First-principles data

CsMn(SeO4)2 (space group C2/m) was studied in r2SCAN shifted to the HSE06 gap, where its refractive index n (λ → ∞) equals 1.72, its ε_∞ equals 2.96, its refractive index at 589 nm equals 1.75, its long-wavelength birefringence equals 0.057, its birefringence at a wavelength of 589 nm equals 0.062 and its Abbe number V_d equals 30. Within r2SCAN shifted to the HSE06 gap, Pb2Cm2O7 (space group Fd-3m) is found to have a refractive index n (λ → ∞) of 2.24, an ε_∞ of 5.00, a refractive index at 589 nm of 2.37, an absorption threshold for vertical transitions at α = 1 μm⁻¹ of 2.29 eV, a calculated onset energy in excess of the band gap E_g of 0.68 eV and an absorption threshold for vertical transitions at α = 10 μm⁻¹ of 3.68 eV. CsAlVO(PO4)2·H2O (space group P21/c) was studied in r2SCAN+U shifted to the HSE06 gap, where its refractive index n (λ → ∞) equals 1.61, its ε_∞ equals 2.60, its refractive index at 589 nm equals 1.63, its long-wavelength birefringence equals 0.052, its birefringence at a wavelength of 589 nm equals 0.055 and its Abbe number V_d equals 61. RbLiFe2Cl8 (space group C2/m) was studied in r2SCAN+U+rVV10 shifted to the HSE06 gap, where its refractive index n (λ → ∞) equals 1.75, its ε_∞ equals 3.07, its refractive index at 589 nm equals 1.81, its long-wavelength birefringence equals 0.027, its birefringence at a wavelength of 589 nm equals 0.033 and its Abbe number V_d equals 15. Within r2SCAN+rVV10 shifted to the HSE06 gap, RbAgAuCl6 (space group P1) is found to have a refractive index n (λ → ∞) of 2.09, an ε_∞ of 4.38, a refractive index at 589 nm of 2.54, a long-wavelength birefringence of 0.621, a birefringence at a wavelength of 589 nm of 1.031 and an absorption threshold for vertical transitions at α = 1 μm⁻¹ of 1.66 eV. CH6F6N3P (space group R-3m) was studied in r2SCAN+rVV10 shifted to the HSE06 gap, where its refractive index n (λ → ∞) equals 1.48, its ε_∞ equals 2.18, its refractive index at 589 nm equals 1.49, its long-wavelength birefringence equals 0.118, its birefringence at a wavelength of 589 nm equals 0.125 and its Abbe number V_d equals 73. KLiTlF5 (space group C2/c) was studied in r2SCAN shifted to the HSE06 gap, where its refractive index n (λ → ∞) equals 1.46, its ε_∞ equals 2.14, its refractive index at 589 nm equals 1.48, its long-wavelength birefringence equals 0.022, its birefringence at a wavelength of 589 nm equals 0.024 and its Abbe number V_d equals 49. LiCu3ZrS4 (space group P-43m) was studied in r2SCAN shifted to the HSE06 gap, where its refractive index n (λ → ∞) equals 2.41, its ε_∞ equals 5.82, its refractive index at 589 nm equals 2.56, its Abbe number V_d equals 12, its absorption threshold for vertical transitions at α = 1 μm⁻¹ equals 3.25 eV and its calculated onset energy in excess of the band gap E_g equals 0.17 eV. ScNpMoO6 (space group P42nm) was studied in r2SCAN shifted to the HSE06 gap, where its refractive index n (λ → ∞) equals 2.55, its ε_∞ equals 6.49, its refractive index at 589 nm equals 3.38, its long-wavelength birefringence equals 0.078, its birefringence at a wavelength of 589 nm equals 0.139 and its absorption threshold for vertical transitions at α = 1 μm⁻¹ equals 1.95 eV. Bi6O5F8 (space group P1) was studied in r2SCAN shifted to the HSE06 gap, where its refractive index n (λ → ∞) equals 2.07, its ε_∞ equals 4.27, its refractive index at 589 nm equals 2.12, its long-wavelength birefringence equals 0.069, its birefringence at a wavelength of 589 nm equals 0.077 and its Abbe number V_d equals 27. Within r2SCAN shifted to the HSE06 gap, Sr4MgRe2O12 (space group R-3m) is found to have a refractive index n (λ → ∞) of 2.24, an ε_∞ of 5.02, a refractive index at 589 nm of 2.36, a long-wavelength birefringence of 0.024, a birefringence at a wavelength of 589 nm of 0.019 and an Abbe number V_d of 13. Within r2SCAN+U shifted to the HSE06 gap, Mn15CrO32 (space group C2/m) is found to have a refractive index n (λ → ∞) of 2.40, an ε_∞ of 5.78, a refractive index at 589 nm of 2.55, a long-wavelength birefringence of 0.014, a birefringence at a wavelength of 589 nm of 0.022 and an absorption threshold for vertical transitions at α = 1 μm⁻¹ of 2.68 eV.